First-principles data

r²SCAN+U+rVV10 run on KTl3Co2Cl8 in No. 164 finished: net magnetization = 0.0 μ_B/atom
r²SCAN+rVV10 run on Zn2SiO3Se in No. 139 finished: ρ_calc = 4.22 g/cc, E_coh = 4.74 eV per atom
r²SCAN run on ThAu2Ge2 in No. 139 finished: spectral reflectance R(λ) at 450 nm = 56 %, spectral reflectance R(λ) at 550 nm = 57 %, spectral reflectance R(λ) at 633 nm = 56 %, spectral reflectance R(λ) at 650 nm = 56 %
r²SCAN run on CoPd3GeSi3 in Pm finished: enthalpy of formation = -0.4 eV per atom
r²SCAN+rVV10 run on Ba3SiI2 in No. 70 finished: average Bader volume of Ba = 31.9 Å³, average Bader volume of Si = 53.3 Å³, average Bader volume of I = 55.6 Å³
r²SCAN run on titanium tritelluride in No. 123, -1% (110) biaxial strain finished: near-Fermi-level density of states (DOS, window half-width ≈ 0.2 eV) = 0.485 states/eV per atom, ⟨v_F⟩ = 7.782 10⁵ m/s, near-E_F spin polarization = 46.76 %, largest atomic spin magnetic moment = 1.644 μB, ΔE vs. the undeformed cell = 2.938 meV atom⁻¹, average in-plane stress (tensile positive) = -1.513 GPa
r²SCAN with HSE06 band edges run on α-hafnium tungstate, Nb_W, Wyckoff site 4a, x = 0.85, y = 0.85, z = 0.85 (remark: further charges may be stable) finished: luminescence band width at 300 K for capture of an electron by the defect with charge 0 = 0.75 eV
r²SCAN run on Nb2ZnAl3 in No. 194 finished: calculated VBM–CBM gap = 0.0 eV
r²SCAN+U run on Sr5Fe3W2O15 in No. 87 finished: net spin moment with SOC = 9.00 μB per formula unit
r²SCAN run on HfPtSi in No. 189 finished: elastic stiffness coefficient c44 = 98.35 GPa, Hill-averaged Poisson ratio = 0.313, longitudinal sound speed in the polycrystalline material = 4.780 km s⁻¹, transverse acoustic velocity v_T in polycrystalline form = 2.493 km s⁻¹, θ_D from elastic constants = 329.2 K
r²SCAN run on Y3Co2Si7 in Cmmm finished: enthalpy of formation = -0.6 eV per atom
HSE06 + spin-orbit coupling run on Na5NpO6 in No. 12, p-type transport (remark: The holes are so heavy that they may hop rather than move in bands, which the calculation assumes) finished: Seebeck coefficient (1e+18 cm⁻³ doping, 300 K) = 819 μV K⁻¹, Seebeck coefficient (1e+19 cm⁻³ doping, 300 K) = 621 μV K⁻¹, Seebeck coefficient (1e+20 cm⁻³ doping, 300 K) = 422 μV K⁻¹, Seebeck coefficient (1e+21 cm⁻³ doping, 300 K) = 222 μV K⁻¹
r²SCAN run on potassium hexafluoroplumbate(IV) in No. 164 finished: number of electrons in occupied 3p states per K atom = 6.0, normalized first moment of the occupied K 3p projected density of states about the VBM = -9.06 eV, number of electrons in occupied 6s states per Pb atom = 0.8, normalized first moment of the occupied Pb 6s projected density of states about the VBM = -5.50 eV, number of electrons in occupied 6p states per Pb atom = 0.7, normalized first moment of the occupied Pb 6p projected density of states about the VBM = -2.31 eV
r²SCAN run on NaPbVO5 in C2/c finished: number of electrons in occupied 6s states per Pb atom = 0.9, normalized first moment of the occupied Pb 6s projected density of states about the VBM = -6.72 eV, number of electrons in occupied 6p states per Pb atom = 0.8, normalized first moment of the occupied Pb 6p projected density of states about the VBM = -3.36 eV, number of electrons in occupied 3d states per V atom = 2.9, normalized first moment of the occupied V 3d projected density of states about the VBM = -2.93 eV
HSE06 run on Sr4HfP4 in No. 218 finished: calculated lowest direct bandgap = 2.25 eV, calculated fundamental gap including spin–orbit effects = 2.23 eV, calculated minimum direct band gap with spin-orbit coupling = 2.23 eV
r²SCAN with HSE06 band edges run on crystalline HfW deposited on a-HfO2 (remark: a learned potential made the glass; doubtful) finished: p-type Schottky barrier height = 4.23 eV
r²SCAN run on CaYPt in No. 62 finished: σ_abs/V for a small spherical nanoparticle in water at λ = 400–700 nm = 28 μm²/μm³, σ_abs/V for a small spherical nanoparticle in water at λ = 700–1350 nm = 6.4 μm²/μm³
r²SCAN run on ordered Hf0.5Zr0.5O2 in No. 88 finished: VB1–VB2 splitting = 0.00 eV
r²SCAN with HSE06 band edges run on antiperovskite Na3OCl, Mg_Na, at the allowed chemical potentials that minimize its formation energy (remark: further charges may be stable) finished: E_form (E_F at midgap) = 0.56 eV
HSE06 fit to orders, Monte Carlo run on Ni3Fe8TeO18 in No. 143, transition: either finished: magnetic transition temperature from a fit to HSE06 energies of spin configurations = 610 K
r²SCAN and r²SCAN+rVV10 run on B2S3 in P21/c finished: static ε_r = 5
r²SCAN run on Fe2Co3Ni4 in C2/m finished: iron electric field gradient (V_zz) = 0.17 ×10²¹ V/m², η_Q(Fe) = 1
r²SCAN run on Hf4Ag3Au in No. 99 finished: interband imaginary permittivity ε″ at 3 eV = 21, interband imaginary permittivity ε″ at 5 eV = 6.0
r²SCAN+rVV10 run on holmium oxide bromide in No. 129 finished: V/N = 20 A^3/atom